{"formula": "CdAl6B10", "sg": "P-6m2, No. 187", "xc": "r2SCAN", "density [g/cm³]": 3.82, "cohesive energy [eV/atom]": 4.97, "states at Fermi level [per eV per atom]": 0.138}
{"formula": "Pb4SiGe5", "sg": "Cm, No. 8", "xc": "r2SCAN+SOC", "calculated band gap [eV]": 0.0}
{"formula": "LiSm4Ni", "sg": "F-43m, No. 216", "case": "(110)-oriented surface, non-spin-polarized", "xc": "r2SCAN", "work function [eV]": 2.9}
{"formula": "pyrochlore Lu2V2O7", "xc": "r2SCAN+U, with HSE06's ε∞", "highest vibration at Γ, with the longitudinal shift [cm⁻¹]": 766, "largest principal refractive index": 2.35}
{"formula": "NaTl2UCl6", "sg": "C2/m, No. 12", "xc": "r2SCAN+U", "site moments (U) [μB]": 2.71}
{"formula": "CaSc2Pd3", "sg": "P4/mmm, No. 123", "case": "using the CaSc2Ni3 cell parameters", "xc": "SevenNet-l3i5 (machine-learned potential)", "lowest optical phonon at the zone centre (negative if imaginary) [cm⁻¹]": 62.57}
{"formula": "Co5Ag2Cu", "sg": "P3m1, No. 156", "xc": "AM05", "density of states within about 0.4 eV of the Fermi level [states/eV per atom]": 0.900, "spin polarisation near the Fermi level [%]": -61.64, "largest spin moment on one atom [μB]": 1.717}
{"formula": "GdRu2SiP", "sg": "I4mm, No. 107", "case": "Ru-99 Moessbauer spectrometry", "xc": "r2SCAN", "isomer shift against Ru metal (Ru) [mm/s]": -0.35, "quadrupole coupling (Ru) [mm/s]": 0.20, "field gradient Vzz (Ru) [×10²¹ V/m²]": 2.64, "field gradient's asymmetry (Ru)": 0.48}
{"formula": "NaSbI4", "sg": "C2/m, No. 12", "xc": "r2SCAN shifted to the HSE06 gap+SOC", "refractive index at long wavelengths": 2.56, "electronic permittivity": 6.56, "refractive index at 589 nm": 3.07, "birefringence at long wavelengths": 0.118, "birefringence at 589 nm": 0.374, "onset of direct absorption at 1 per μm [eV]": 1.90}
{"formula": "alpha-Al2O3", "sg": "R-3c", "case": "Ga on Al's site next to Ti on Al's site", "xc": "r2SCAN", "transition level above valence band (+1/0) [eV]": 3.63, "transition level above valence band (0/-1) [eV]": 5.53, "transition level above valence band (-1/-3) [eV]": 6.95}
{"formula": "RuIrZn6", "sg": "Pmm2", "xc": "r2SCAN", "field gradient Vzz (Ru) [×10²¹ V/m²]": -2.15, "quadrupole coupling size (Ru) [MHz]": 23.9, "highest NQR line (Ru) [MHz]": 6.67}
{"formula": "ScAu6Si2", "sg": "P4/mmm, No. 123", "xc": "r2SCAN", "mean Bader charge (Sc) [e]": 1.67, "mean Bader charge (Au) [e]": -0.44, "mean Bader charge (Si) [e]": 0.49}
{"formula": "UPS", "sg": "P4/nmm, No. 129", "case": "neutral P antisite on the S site, supercell size: 24 atoms", "xc": "PBEsol", "density of states within about 0.4 eV of the Fermi level [states/eV per atom]": 1.591, "spin polarisation near the Fermi level [%]": 57.66, "net spin moment of the cell [μB]": 14.57, "largest spin moment on one atom [μB]": 1.616}
{"formula": "Ca2RhTiO6", "sg": "P2_1/c, No. 14", "xc": "r2SCAN", "states at the Fermi level [per eV per atom]": 0.40}
{"formula": "Co3CuAl4", "sg": "P4/mmm, No. 123", "case": "neutral Co-site vacancy (site 2 of 2), 32-atom cell, μ_i = μ_i(pure element)", "xc": "WC", "remark": "doubtful: it includes the strain energy of another functional's geometry", "formation energy [eV]": 1.3}
{"formula": "chalcopyrite-type LiPN2", "case": "hole-type charge carriers", "xc": "HSE06+SOC", "Seebeck coefficient at 300 K (doping 1e+18 per cm³) [μV/K]": 644, "Seebeck coefficient at 300 K (doping 1e+19 per cm³) [μV/K]": 447, "Seebeck coefficient at 300 K (doping 1e+20 per cm³) [μV/K]": 254, "Seebeck coefficient at 300 K (doping 1e+21 per cm³) [μV/K]": 101}
{"formula": "PdSnS", "sg": "Pca2_1, No. 29", "case": "(010)-oriented surface, thickness t = 12.2 Å", "xc": "SCAN+rVV10", "remark": "doubtful: this method may have relaxed the cell to another structure than the given one", "surface electron affinity [eV]": 4.3}
{"formula": "Fr2SeBr6", "sg": "Fm-3m", "xc": "r2SCAN+SOC", "valence split off energy [eV]": 0.25, "valence spin splitting [meV]": 0.00, "valence spin splitting coefficient α [eV Å]": 0.00, "conduction spin splitting [meV]": 0.00, "conduction spin splitting coefficient α [eV Å]": 0.00}
{"formula": "Zr2SeS", "sg": "P-3m1, No. 164", "xc": "MACE-MPA-0 (machine-learned potential)", "bulk modulus [GPa]": 152}
{"formula": "C5H3NI2", "sg": "Fmm2", "xc": "r2SCAN+rVV10", "density [g/cm³]": 3.16, "energy above competing phases [meV/atom]": 356, "cohesive energy [eV/atom]": 4.70}
{"formula": "PbVO3Cl", "sg": "Pnma, No. 62", "xc": "revTPSS", "volume [Å³ per atom]": 16}
{"formula": "Mg2ZnIn", "sg": "P4/mmm", "xc": "r2SCAN", "states at the Fermi level [per eV per atom]": 0.34}
{"formula": "Y2Rh2In", "sg": "Immm, No. 71", "xc": "optB86b-vdW", "density of states within about 0.2 eV of the Fermi level [states/eV per atom]": 0.626}
{"formula": "C9H12N2O6", "sg": "P1, No. 1", "xc": "r2SCAN+rVV10", "formation energy [eV per atom]": -0.5}